cubic AlNbTaTi in F-43m, #216
functional: r2SCAN meta-GGA
lowest Γ-point phonon frequency excluding acoustic modes (imaginary reported as negative): 142.4 cm^-1
average linear CTE at 300 K: 6.726 ppm/K
Grüneisen parameter at 300 K: 1.410
constant-pressure heat capacity at 300 K: 95.00 J/(mol K)
third-law entropy at 298.15 K: 124.00 J/(mol K)

hexagonal Fe6TiP4 in P-6m2, #187
functional: r2SCAN meta-GGA
energy above the convex hull: 56 meV atom⁻¹
cohesive energy (E_coh): 4.68 eV atom⁻¹
density of states at the Fermi energy: 0.24 per eV per atom
γ_bare: 6.2 mJ/(mol K²)
mass per unit volume: 6.58 g/cm^3